Simulation summary

Within r²SCAN + spin-orbit coupling, holes in the valence band of AuLuGe in P63mc (remark: The undoped crystal's own electrons and holes change the coefficient by 10 μV/K or more up to 10²⁰ per cm³ at 300 K, up to 10²⁰ at 600 K and up to 10²⁰ at 900 K, and the second set's often at heavier doping and lower temperature too. Those values, of which some even have their sign reversed, hang on the overlap, and on giving electrons and holes the same relaxation time. r2SCAN can close a real gap) is found to have a Seebeck coefficient (1e+18 cm⁻³ doping, 300 K) of -45 μV K⁻¹, a Seebeck coefficient (1e+19 cm⁻³ doping, 300 K) of -44 μV K⁻¹, a Seebeck coefficient (1e+20 cm⁻³ doping, 300 K) of -27 μV K⁻¹ and a Seebeck coefficient (1e+21 cm⁻³ doping, 300 K) of 17 μV K⁻¹.
Electron transport in SD-Li2PO2N was studied in r²SCAN + spin-orbit coupling, where its Seebeck coefficient (1e+18 cm⁻³ doping, 300 K) equals -425 μV K⁻¹, its Seebeck coefficient (1e+19 cm⁻³ doping, 300 K) equals -233 μV K⁻¹ and its Seebeck coefficient (1e+20 cm⁻³ doping, 300 K) equals -80 μV K⁻¹.
Within r²SCAN + spin-orbit coupling, holes in the valence band of GaRbH2AsO4F3 in C2/c (remark: The holes are so heavy that they may hop rather than move in bands, which the calculation assumes) is found to have a Seebeck coefficient (1e+18 cm⁻³ doping, 300 K) of 781 μV K⁻¹, a Seebeck coefficient (1e+19 cm⁻³ doping, 300 K) of 582 μV K⁻¹, a Seebeck coefficient (1e+20 cm⁻³ doping, 300 K) of 384 μV K⁻¹ and a Seebeck coefficient (1e+21 cm⁻³ doping, 300 K) of 187 μV K⁻¹.
Within r²SCAN + spin-orbit coupling, electron transport in NbGaSr2O6 in I4/m is found to have a Seebeck coefficient (1e+18 cm⁻³ doping, 300 K) of -697 μV K⁻¹, a Seebeck coefficient (1e+19 cm⁻³ doping, 300 K) of -500 μV K⁻¹, a Seebeck coefficient (1e+20 cm⁻³ doping, 300 K) of -308 μV K⁻¹ and a Seebeck coefficient (1e+21 cm⁻³ doping, 300 K) of -142 μV K⁻¹.
Electron transport in Sr2Sb2O2Te3 in C2/m was studied in r²SCAN + spin-orbit coupling (remark: The undoped crystal's own electrons and holes change the coefficient by 10 μV/K or more up to 10¹⁹ per cm³ at 600 K and up to 10²⁰ at 900 K, and the second set's often at heavier doping and lower temperature too. Those values hang on the gap, and on giving electrons and holes the same relaxation time. r2SCAN usually makes a gap too narrow. HSE06 gives these bands a gap of 0.53 eV), where its Seebeck coefficient (1e+18 cm⁻³ doping, 300 K) equals -526 μV K⁻¹, its Seebeck coefficient (1e+19 cm⁻³ doping, 300 K) equals -330 μV K⁻¹, its Seebeck coefficient (1e+20 cm⁻³ doping, 300 K) equals -145 μV K⁻¹ and its Seebeck coefficient (1e+21 cm⁻³ doping, 300 K) equals -53 μV K⁻¹.
Within r²SCAN + spin-orbit coupling, electron transport in Ag3O in P-31m (remark: The undoped crystal's own electrons and holes change the coefficient by 10 μV/K or more up to 10²⁰ per cm³ at 300 K, up to 10²¹ at 600 K and up to 10²¹ at 900 K, and the second set's often at heavier doping and lower temperature too. Those values hang on the overlap, and on giving electrons and holes the same relaxation time. r2SCAN can close a real gap. HSE06 gives these bands no gap) is found to have a Seebeck coefficient (1e+18 cm⁻³ doping, 300 K) of -7 μV K⁻¹, a Seebeck coefficient (1e+19 cm⁻³ doping, 300 K) of -7 μV K⁻¹, a Seebeck coefficient (1e+20 cm⁻³ doping, 300 K) of -7 μV K⁻¹ and a Seebeck coefficient (1e+21 cm⁻³ doping, 300 K) of -15 μV K⁻¹.
Holes in AlN in Fm-3m was studied in HSE06 + spin-orbit coupling, where its Seebeck coefficient (1e+18 cm⁻³ doping, 300 K) equals 636 μV K⁻¹, its Seebeck coefficient (1e+19 cm⁻³ doping, 300 K) equals 438 μV K⁻¹, its Seebeck coefficient (1e+20 cm⁻³ doping, 300 K) equals 246 μV K⁻¹ and its Seebeck coefficient (1e+21 cm⁻³ doping, 300 K) equals 85 μV K⁻¹.
Within HSE06 + spin-orbit coupling, electron transport in alpha-Zn3BO7P is found to have a Seebeck coefficient (1e+18 cm⁻³ doping, 300 K) of -390 μV K⁻¹, a Seebeck coefficient (1e+19 cm⁻³ doping, 300 K) of -201 μV K⁻¹ and a Seebeck coefficient (1e+20 cm⁻³ doping, 300 K) of -62 μV K⁻¹.
Within HSE06 + spin-orbit coupling, electron transport in ordered ZnTe0.75Se0.25 in P-43m is found to have a Seebeck coefficient (1e+18 cm⁻³ doping, 300 K) of -270 μV K⁻¹, a Seebeck coefficient (1e+19 cm⁻³ doping, 300 K) of -129 μV K⁻¹ and a Seebeck coefficient (1e+20 cm⁻³ doping, 300 K) of -43 μV K⁻¹.
Electron transport in V2SrO6 in C2/c was studied in HSE06 + spin-orbit coupling, where its Seebeck coefficient (1e+18 cm⁻³ doping, 300 K) equals -698 μV K⁻¹, its Seebeck coefficient (1e+19 cm⁻³ doping, 300 K) equals -500 μV K⁻¹, its Seebeck coefficient (1e+20 cm⁻³ doping, 300 K) equals -306 μV K⁻¹ and its Seebeck coefficient (1e+21 cm⁻³ doping, 300 K) equals -136 μV K⁻¹.
Holes in the valence band of Al2BaSb2O7 in R32 was studied in r²SCAN + spin-orbit coupling, where its Seebeck coefficient (1e+18 cm⁻³ doping, 300 K) equals 605 μV K⁻¹, its Seebeck coefficient (1e+19 cm⁻³ doping, 300 K) equals 408 μV K⁻¹, its Seebeck coefficient (1e+20 cm⁻³ doping, 300 K) equals 221 μV K⁻¹ and its Seebeck coefficient (1e+21 cm⁻³ doping, 300 K) equals 91 μV K⁻¹.
Holes in KMgCl3 in P4/mbm was studied in HSE06 + spin-orbit coupling, where its Seebeck coefficient (1e+18 cm⁻³ doping, 300 K) equals 655 μV K⁻¹, its Seebeck coefficient (1e+19 cm⁻³ doping, 300 K) equals 458 μV K⁻¹, its Seebeck coefficient (1e+20 cm⁻³ doping, 300 K) equals 268 μV K⁻¹ and its Seebeck coefficient (1e+21 cm⁻³ doping, 300 K) equals 106 μV K⁻¹.